First-principles data

DFT-PBE gives IrCuB [Fddd] a total spin moment of 0.00 μB per formula unit.

DFT-r2SCAN predicts that NaClO3 [P213] has a total spin moment of 0.00 μB per formula unit.

r2SCAN+rVV10 gives Ag2PtMoTe6 [P-6] a total spin moment of 0.00 μB per formula unit.

r2SCAN+U predicts that CrPaOsO6 [P-31c] has a total spin moment of 1.00 μB per formula unit.

DFT (LDA) gives Bh-ordered CoPt a total spin moment of 2.14 μB per formula unit.

r2SCAN+U+rVV10 gives monoclinic AgMn₅Cl₁₂ [#12] a total spin moment of 0.00 μB per formula unit.

DFT-r2SCAN predicts that tetragonal Ca₂GeN₂ [#135] has a total spin moment of 0.00 μB per formula unit.

DFT-r2SCAN predicts that RbNiGeO4 [Pna21] (remark: another spin order may be lower) has a total spin moment of 3.00 μB per formula unit.

DFT-HSE06 gives tetragonal Ge₂SiO₆ [#122] a total spin moment of 0.00 μB per formula unit.

DFT-r2SCAN gives Mn3InAl5 [Cmcm] a total spin moment of 0.00 μB per formula unit.

DFT-PBE predicts that hexagonal ScCr₆Ge₆ [#191] has a total spin moment of 0.00 μB per formula unit.

r2SCANh gives Sc17AlMo3O36 [P1] a total spin moment of 0.00 μB per formula unit.

r2SCAN+rVV10 gives tetragonal Hf₃Sb [#82] a total spin moment of 0.00 μB per formula unit.

WC predicts that tetragonal Lu₂Ni₃MnGe₄ [#115] (remark: doubtful; another spin order may be lower) has a total spin moment of 2.00 μB per formula unit.

r2SCAN+rVV10 gives monoclinic Zr₄GeTe₅ [#12] a total spin moment of 0.00 μB per formula unit.

DFT-r2SCAN gives rhombohedral HoZrN₂ [#166] (remark: 4f moments left out) a total spin moment of 0.00 μB per formula unit.

MS-PBEl gives tetragonal BaCaSrFeO₆ [#82] (remark: another spin order may be lower) a total spin moment of 4.0 μB per formula unit.

r2SCAN+rVV10 gives monoclinic Ba(IO₃)₂ [#4] a total spin moment of 0.00 μB per formula unit.

DFT-r2SCAN gives Fe4CoAl2 [R-3m] a total spin moment of 11.04 μB per formula unit.

rVV10 predicts that Cd2FeClBr5 [P3m1] (remark: another spin order may be lower) has a total spin moment of 4.00 μB per formula unit.

DFT-r2SCAN predicts that triclinic Tl₁₆Hg₇TcTe₁₆ [#1] has a total spin moment of 0.00 μB per formula unit.

DFT-r2SCAN gives hexagonal LaFe₃Al₂ [#191] a total spin moment of 0.00 μB per formula unit.

DFT-r2SCAN gives orthorhombic YMnGa [#62] a total spin moment of 0.00 μB per formula unit.

rSCAN predicts that Co3Pt2Ni3 [P-4m2] (remark: another spin order may be lower) has a total spin moment of 9.09 μB per formula unit.